- Bi2RhY6 (P-62m, #189): r²SCAN+rVV10 Y 4d contribution to N(E_F) in states per eV per Y atom 0.61, Rh 4d contribution to N(E_F) in states per eV per Rh atom 0.19, Bi 6s contribution to N(E_F) in states per eV per Bi atom 0.013, Bi 6p contribution to N(E_F) in states per eV per Bi atom 0.071
- MnAg2HCl6 (Pnnm, #58): r²SCAN+U distance to the convex hull 69 meV atom⁻¹, mass per unit volume 3.69 g/cm^3
- GaIrCoHf (F-43m, #216): r²SCAN bare Drude plasma energy 3.48 eV, lowest plasmon excitation energy 16.33 eV, opaque-surface solar absorptance α_sol 54 %, T_vis of a 10 nm film 30 %, absorptive part ε_2 of the interband dielectric function averaged from 800 to 2500 nm 19
- HfAg2F7 (C2/c, #15): r²SCAN elastic modulus c11 206 GPa, elastic modulus c12 88.2 GPa, elastic modulus c13 40.5 GPa, elastic modulus c22 125 GPa, elastic modulus c23 43.3 GPa, elastic modulus c33 103 GPa
- R-3m yttrium oxyfluoride (01-12) on top of C222_1 Y3TaO7(110), coincidence cell 2: r²SCAN+rVV10 with HSE06 band edges valence band offset of YOF with respect to Y3TaO7 -0.270 eV, conduction band offset of YOF with respect to Y3TaO7 1.32 eV
- CoPtAl2 (P4/mmm): r²SCAN absorptive part ε_2 of the interband dielectric function averaged from 800 to 2500 nm 14
- Mo3S4 (R-3), -2.25% uniaxial strain along [1-100], other dimensions held: GGA-PBEsol energy relative to the unstrained structure 4.108 meV atom⁻¹, uniaxial stress (+ tensile, − compressive) -2.917 GPa
- CdMgTe2 (Amm2, #38), +2% uniaxial strain along [010]: revM11 photon energy at which the absorption coefficient reaches 10 μm⁻¹ 6.476 eV, reflectance R at λ = 589 nm 10.83 %, RI at 589 nm 1.981, optical constant k at λ = 589 nm 0.000, RI at 193 nm 2.666, optical constant k at λ = 193 nm 0.097
- monolayer MoSe2 on Al(110): r²SCAN+rVV10 energy per unit area to separate the interface into unrelaxed slabs 0.546 J/m^2, interlayer spacing at the contact 2.68 Å, contact work function 4.09 eV
- Ga2NiHo (Cmcm, #63): r²SCAN position of the reflectivity dip 390 nm, dip reflectivity R_dip 43 %
- Nd6WO12 (R-3): r²SCAN (remark: 4f levels left out) calculated band gap 3.4 eV
- AlMg2SbO6 (R3, #146): r²SCAN clamped-ion dielectric permittivity ε(∞) 3.38, vibrational part of the static dielectric constant 6.95, index of refraction (n) 1.84, birefringence Δn 0.000, reflectance R (hν < E_g) 0.087, optical polarizability 10.6 Å³ per formula unit